Calculated properties

ordered Hf$_{0.5}$Zr$_{0.5}$TaSi (I4mm)
functional: DFT (r2SCAN)
bulk resistivity times mean free path along the axis where the product is largest: 20.9 ×10⁻¹⁶ Ω m²

DyCuAs2 (P4/nmm)
functional: DFT (r2SCAN)
bulk resistivity times mean free path along the axis where the product is largest: 289 ×10⁻¹⁶ Ω m²

RuZn$_3$ (I4/mmm)
functional: DFT (r2SCAN)
bulk resistivity times mean free path along the axis where the product is largest: 32.0 ×10⁻¹⁶ Ω m²

Ti$_3$NiZn$_2$ (P4mm)
functional: DFT (r2SCAN)
bulk resistivity times mean free path along the axis where the product is largest: 80.4 ×10⁻¹⁶ Ω m²

Y$_5$AgAu$_4$ (P4/mmm)
functional: DFT (r2SCAN)
bulk resistivity times mean free path along the axis where the product is largest: 16.5 ×10⁻¹⁶ Ω m²

Y$_3$Fe$_7$Al$_2$ (R$\bar{3}$m)
functional: DFT (r2SCAN)
bulk resistivity times mean free path along the axis where the product is largest: 20.3 ×10⁻¹⁶ Ω m²
spin polarisation of the current: 61 %

Sc$_2$ZrGaC (P4/mmm)
functional: DFT (r2SCAN)
bulk resistivity times mean free path along the axis where the product is largest: 24.6 ×10⁻¹⁶ Ω m²

Hf2FePt (P4/mmm)
functional: DFT (r2SCAN)
bulk resistivity times mean free path along the axis where the product is largest: 13.0 ×10⁻¹⁶ Ω m²
spin polarisation of the current: 29 %

Y$_3$Mg$_2$Ga (P$\bar{3}$m1)
functional: DFT (r2SCAN)
bulk resistivity times mean free path along the axis where the product is largest: 20.5 ×10⁻¹⁶ Ω m²

NiCu$_3$ (Cmmm)
functional: DFT (r2SCAN)
bulk resistivity times mean free path along the axis where the product is largest: 8.94 ×10⁻¹⁶ Ω m²

MgSc$_2$S$_3$ (Pnma)
functional: DFT (r2SCAN)
bulk resistivity times mean free path along the axis where the product is largest: 36.7 ×10⁻¹⁶ Ω m²

CoRh3 (P-6m2)
functional: DFT (r2SCAN)
bulk resistivity times mean free path along the axis where the product is largest: 15.3 ×10⁻¹⁶ Ω m²

Fr$_4$Pa$_3$O$_{10}$ (I4/mmm)
functional: DFT (r2SCAN)
bulk resistivity times mean free path along the axis where the product is largest: 99.3 ×10⁻¹⁶ Ω m²

Ba$_3$Rh$_4$Sn$_{16}$ (I4/mmm)
functional: DFT (r2SCAN)
bulk resistivity times mean free path along the axis where the product is largest: 29.2 ×10⁻¹⁶ Ω m²

MoNi$_3$Pt$_3$ (P6$_3$/m)
functional: DFT (r2SCAN)
bulk resistivity times mean free path along the axis where the product is largest: 18.9 ×10⁻¹⁶ Ω m²

La8Mg2Zn (C2/m)
functional: DFT (r2SCAN)
bulk resistivity times mean free path along the axis where the product is largest: 30.3 ×10⁻¹⁶ Ω m²

SrPd$_3$ (R$\bar{3}$m)
functional: DFT (r2SCAN)
bulk resistivity times mean free path along the axis where the product is largest: 35.1 ×10⁻¹⁶ Ω m²

Hf$_4$NiPd (P4/mcc)
functional: DFT (r2SCAN)
bulk resistivity times mean free path along the axis where the product is largest: 45.7 ×10⁻¹⁶ Ω m²

Ru2TaGe (I4/mmm)
functional: DFT (r2SCAN)
bulk resistivity times mean free path along the axis where the product is largest: 39.8 ×10⁻¹⁶ Ω m²
spin polarisation of the current: 63 %

ordered SrPdGa$_{0.5}$Al$_{0.5}$ (Ibam)
functional: DFT (r2SCAN)
bulk resistivity times mean free path along the axis where the product is largest: 46.8 ×10⁻¹⁶ Ω m²

dyscrasite (Ag$_3$Sb) (Pmm2)
functional: DFT (r2SCAN)
bulk resistivity times mean free path along the axis where the product is largest: 16.2 ×10⁻¹⁶ Ω m²

Ba3Ag2PuO9 (P-3m1)
functional: DFT (r2SCAN)
bulk resistivity times mean free path along the axis where the product is largest: 524 ×10⁻¹⁶ Ω m²

La$_3$Pd$_7$Ga$_2$ (I4/mmm)
functional: DFT (r2SCAN)
bulk resistivity times mean free path along the axis where the product is largest: 24.7 ×10⁻¹⁶ Ω m²

Ca$_3$PdZn$_2$ (Pnma)
functional: DFT (r2SCAN)
bulk resistivity times mean free path along the axis where the product is largest: 28.8 ×10⁻¹⁶ Ω m²

Hf$_4$ZnPN$_2$ (P$\bar{6}$m2)
functional: DFT (r2SCAN)
bulk resistivity times mean free path along the axis where the product is largest: 34.0 ×10⁻¹⁶ Ω m²

CaPd3 (R-3m)
functional: DFT (r2SCAN)
bulk resistivity times mean free path along the axis where the product is largest: 26.5 ×10⁻¹⁶ Ω m²

CoNi$_2$Ga$_4$ (I4/mmm)
functional: DFT (r2SCAN)
bulk resistivity times mean free path along the axis where the product is largest: 10.8 ×10⁻¹⁶ Ω m²
spin polarisation of the current: 23 %

La$_4$GeSe$_3$ (I4/mmm)
functional: r2SCAN+rVV10
bulk resistivity times mean free path along the axis where the product is largest: 25.4 ×10⁻¹⁶ Ω m²

Ba$_4$Ag$_3$Te (Pm)
functional: DFT (r2SCAN)
bulk resistivity times mean free path along the axis where the product is largest: 59.2 ×10⁻¹⁶ Ω m²
spin polarisation of the current: -2 %

SrFeP (P4/nmm)
functional: r2SCAN+rVV10
bulk resistivity times mean free path along the axis where the product is largest: 41.2 ×10⁻¹⁶ Ω m²

Au6GaAl2 (C2/c)
functional: DFT (r2SCAN)
bulk resistivity times mean free path along the axis where the product is largest: 16.7 ×10⁻¹⁶ Ω m²

Y3Rh2In4 (P-6)
functional: DFT (r2SCAN)
bulk resistivity times mean free path along the axis where the product is largest: 39.5 ×10⁻¹⁶ Ω m²